Simulation summary

With DFT (r2SCAN), we obtain for SrPdIn2Si (I4mm, No. 107) a theoretical band gap of 0.00 eV.
With r2SCAN with hybrid band edges, we obtain for amorphous Ti0.7Ta0.3O1.56N0.39 on 4H-SiC (remark: a learned potential made the glass) a hole barrier of 1.122 eV.
Calculations on HfS2 (0001) (P-3m1)/TiO2 (101) (I41/amd) with r2SCAN+rVV10 with HSE06 band edges yield a valence offset (film less substrate) of 1.61 eV and a conduction offset (film less substrate) of -0.132 eV.
With DFT (r2SCAN), we obtain for Hf2RhAu6 (C2/m, No. 12) a mean Bader charge (Hf) of 1.90 e, a mean Bader charge (Rh) of -0.60 e and a mean Bader charge (Au) of -0.53 e.
With DFT (r2SCAN), we obtain for Sr3Al2TiO9 (P-3m1) a bulk modulus of 173 GPa.
With DFT (r2SCAN), we obtain for ScCuAu (I4mm, No. 107) (remark: metallic, and in good metals electrons carry most of the heat) a bulk over shear modulus of 2.53, a longitudinal sound speed of 4.30 km/s, a transverse sound speed of 2.18 km/s, a mean sound speed of 2.45 km/s, a Debye temperature of 286 K and a minimum lattice thermal conductivity of 0.74 W/(m K).
Calculations on BaRh6Sb4 (P-6m2, No. 187) with DFT (r2SCAN) yield a permittivity at 633 nm (ε1) of 4.0 and a permittivity at 633 nm (ε2) of 22.
Calculations on Y2Sc2C3 (C2/m, No. 12) with DFT (r2SCAN) yield a nearest neighbours (Sc–C) of 2.28 Å and a nearest neighbours (Y–C) of 2.51 Å.
Calculations on a 2D sheet of ordered Hf0.6Zr0.4Se2 (C2/m, No. 12) (2 ML) with HSE06+D3 yield a cleavage energy of 0.26 J/m².
Calculations on Ga2Al2N3P (P3m1, No. 156) (biaxially strained by +0.8% in the (0001) plane) with DFT (PBEsol) yield a volume of 12.9 Å³ per atom.
Calculations on a vanadium substitutional on Cu in CaCuSb (P63/mmc, No. 194) with r2SCAN with HSE06 band edges yield a transition level above valence band (0/-1) of 0.03 eV and a transition level below conduction band (0/-1) of 0.26 eV.
With r2SCAN+U, we obtain for Ba2FeInO5 (Imma, No. 74) a percent change of axes for 1 percent of volume (a) of 0.33, a percent change of axes for 1 percent of volume (b) of 0.42 and a percent change of axes for 1 percent of volume (c) of 0.25.
Calculations on Fe2InN (P63/mmc) with SevenNet-0 (machine-learned potential) yield a volume of 12.6 Å³ per atom.
With DFT (r2SCAN), we obtain for CeAsS (Pnma, No. 62) a quadrupole coupling size (S) of 2.68 MHz and a highest NQR line (S) of 1.37 MHz.
Calculations on alpha-Na2UO4 with DFT (r2SCAN) yield a field gradient Vzz (Na) of -0.60 ×10²¹ V/m², a field gradient's asymmetry (Na) of 0.60, a quadrupole coupling size (Na) of 1.51 MHz, a highest NQR line (Na) of 0.800 MHz, a field gradient Vzz (U) of -84.3 ×10²¹ V/m² and a field gradient's asymmetry (U) of 0.12.
Calculations on a HfZr5N3(130) slab (Cmmm, No. 65) (outermost layer HfZr2, subsurface 3 N and, on the other side, outermost layer 3 Zr, subsurface 3 N) with DFT (r2SCAN) yield a mean surface energy of 2.67 J/m² and a mean tensile surface stress averaged over directions of 3.0 N/m.
Calculations on a film of CrPt on a-ZrO2 with r2SCAN with HSE06 band edges (remark: a learned potential made the glass; doubtful) yield a hole barrier of 3.50 eV.
Calculations on TiZrWN3 (P-6) with DFT (r2SCAN) yield a resistivity times mean free path, ρλ (along c) of 18.25 10⁻¹⁶ Ω m².
With r2SCAN+rVV10, we obtain for Ba2CeNpS6 (P21/c, No. 14) a magnetisation of 0.13 T.
With r2SCAN+rVV10, we obtain for Rb2TlRhBr6 (Fm-3m) a band centre from the valence band top (filled shells, Rh 4d) of -1.75 eV, an electrons per atom (filled shells, Br 4p) of 5.4 and a band centre from the valence band top (filled shells, Br 4p) of -2.06 eV.
Calculations on HfNbSi2 (Pmc21) with DFT (r2SCAN) yield a nearest neighbours (Si–Si) of 2.41 Å, a nearest neighbours (Nb–Si) of 2.65 Å and a nearest neighbours (Hf–Si) of 2.66 Å.
With DFT (r2SCAN), we obtain for W3Mo3Ga2 (P4mm) a volume of 15.5 Å³ per atom.
With PET-OMat-S (machine-learned potential), we obtain for AlGa2N3 (P-3m1) (remark: doubtful: it includes the strain energy of another functional's geometry) an energy of formation of -0.39 eV per atom.
With DFT (r2SCAN), we obtain for FeCo3Pd (P-1, No. 2) (uniaxial strain ∥ [010]: +0.5%) a net moment of 1.73 μB per atom.